DFT results

Q: What does r²SCAN give for MgTaNi14 (P4/mmm)?
A: The ħω_p is 3.25 eV, the square root of the mean-square Fermi velocity is 2.29 ×10⁵ m/s, the electrical resistivity times electron MFP is 15.4 ×10⁻¹⁶ Ω m², the lowest plasma frequency ωp is 2.57 eV, the maximum plasma frequency is 3.54 eV and the product of bulk resistivity and mean free path (ρ0λ) along the optimal axis is 13.9 ×10⁻¹⁶ Ω m².

Q: What does r2SCAN+SOC give for VFeZn (P3m1)?
A: The orbital magnetic moment of vanadium with spins along c is -0.025 μ_B and the orbital moment of V for a-axis magnetisation is -0.019 μ_B.